- MgHgSi₂P₄ (I4̄), V_P defect: DD-RSH-CAM (remark: further charges may be stable) trap level E_t − E_v (3+/+) 0.41 eV, trap depth E_c − E_t (3+/+) 1.82 eV, trap level E_t − E_v (+/0) 0.92 eV, trap depth E_c − E_t (+/0) 1.31 eV, trap level E_t − E_v (0/-) 1.08 eV, trap depth E_c − E_t (0/-) 1.15 eV
- rhombohedral BiAlO₃ (R3c), V_Bi defect: r2SCAN with HSE06 band edges trap level E_t − E_v (2-/3-) 0.72 eV, trap depth E_c − E_t (2-/3-) 3.42 eV
- Ba4AgAuO6 (Cmcm), N on O's site, site 8e at 0.15 0 0: HSE06 hybrid DFT trap level E_t − E_v (2+/+) 0.06 eV, trap depth E_c − E_t (2+/+) 3.00 eV, trap level E_t − E_v (+/0) 0.74 eV, trap depth E_c − E_t (+/0) 2.32 eV, trap level E_t − E_v (0/-) 1.44 eV, trap depth E_c − E_t (0/-) 1.62 eV
- Hg₃ZnS₄ (P4̄3m), F_S defect: HSE06 hybrid DFT trap level E_t − E_v (+/0) 1.04 eV, trap depth E_c − E_t (+/0) 0.00 eV
- ScInTe₃ (Cmc2₁), Hᵢ defect: r2SCAN+rVV10 with HSE06 band edges trap level E_t − E_v (+/-) 0.82 eV, trap depth E_c − E_t (+/-) 0.34 eV
- La₆MoO₁₂ (R3̄), Oᵢ defect: HSE06 hybrid DFT trap level E_t − E_v (2+/0) 1.03 eV, trap depth E_c − E_t (2+/0) 2.69 eV, trap level E_t − E_v (0/2-) 1.93 eV, trap depth E_c − E_t (0/2-) 1.79 eV
- tetragonal double perovskite Sr₂GaSbO₆, N_O defect, 4e (0, 0, 0.25): DD-RSH-CAM trap level E_t − E_v (+/0) 2.33 eV, trap depth E_c − E_t (+/0) 2.29 eV, trap level E_t − E_v (0/-) 3.28 eV, trap depth E_c − E_t (0/-) 1.33 eV
- GaAl₇N₈ (Cm), Mg_Al defect, site 2a: 0.09 0 0.67: r2SCAN with HSE06 band edges (remark: further charges may be stable) trap level E_t − E_v (0/-) 1.03 eV, trap depth E_c − E_t (0/-) 4.20 eV
- NdBi₂O₄Br (P4/mmm), V_Br defect: HSE06 hybrid DFT (remark: 4f levels left out) trap level E_t − E_v (+/0) 2.14 eV, trap depth E_c − E_t (+/0) 0.00 eV
- orthorhombic strontium bismuth tantalum oxide (Cmc2₁), La_Sr defect: r2SCAN with HSE06 band edges (remark: further charges may be stable) trap level E_t − E_v (+/0) 3.75 eV, trap depth E_c − E_t (+/0) 0.00 eV
- BaSbO₂Cl (Cmcm), Ba_Sb defect: HSE06 hybrid DFT (remark: further charges may be stable) trap level E_t − E_v (0/-) 0.90 eV, trap depth E_c − E_t (0/-) 3.08 eV
- CdInSbTe (R3m), Y_Cd defect: r2SCAN+rVV10 with HSE06 band edges trap level E_t − E_v (+/0) 0.81 eV, trap depth E_c − E_t (+/0) 0.00 eV